Calculated properties

| Compound | Symmetry | Functional | Result |
|---|---|---|---|
| NbWC | R3m | DFT-PBEsol | resistivity times mean free path, ρλ (mean over directions) 8.068 10⁻¹⁶ Ω m²; resistivity times mean free path, ρλ (in the basal plane) 7.981 10⁻¹⁶ Ω m²; resistivity times mean free path, ρλ (along c) 8.247 10⁻¹⁶ Ω m²; Poisson's ratio (Hill average) 0.363; longitudinal speed of sound in a polycrystal 5.584 km/s; transverse speed of sound in a polycrystal 2.586 km/s |
| MgCdSe2 | P3m1 | DFT-PBEsol | elastic constant C33 75.72 GPa; elastic constant C44 12.63 GPa; Poisson's ratio (Hill average) 0.368; longitudinal speed of sound in a polycrystal 3.916 km/s; transverse speed of sound in a polycrystal 1.791 km/s; elastic Debye temperature 199.8 K |
| BaCaO4 | P21/c | PBEsol+D3 | theoretical band gap 2.7 eV |
| Pb2GeCl6 | P21/c | r2SCAN+rVV10 | energy above competing phases 22 meV/atom; cohesive energy 3.29 eV/atom |